First-principles data

Task: estimate the r2SCAN result for Li2MgPb (space group Fm-3m).
Answer: plasma frequency 5.00 eV, rms band velocity at the Fermi level 9.32 ×10⁵ m/s and ρ_0 × λ 18.9 ×10⁻¹⁶ Ω m²

Task: estimate the r2SCAN result for ScCoPdIn (space group F-43m).
Answer: plasma frequency 3.97 eV, rms band velocity at the Fermi level 5.47 ×10⁵ m/s and ρ_0 × λ 17.6 ×10⁻¹⁶ Ω m²

Q: What does r2SCAN give for Pd3Ag4 (space group Immm)?
A: The plasma frequency is 6.15 eV, the rms band velocity at the Fermi level is 7.86 ×10⁵ m/s, the ρ_0 × λ is 12.2 ×10⁻¹⁶ Ω m², the smallest intraband plasma frequency is 5.27 eV, the largest principal plasma frequency is 6.82 eV and the ρλ product along the best axis is 8.81 ×10⁻¹⁶ Ω m².

Q: What does r2SCAN give for Ba2Ca2Au3 (space group C2/m)?
A: The plasma frequency is 2.04 eV, the rms band velocity at the Fermi level is 3.05 ×10⁵ m/s, the ρ_0 × λ is 39.2 ×10⁻¹⁶ Ω m², the smallest intraband plasma frequency is 1.87 eV, the largest principal plasma frequency is 2.24 eV and the ρλ product along the best axis is 33.8 ×10⁻¹⁶ Ω m².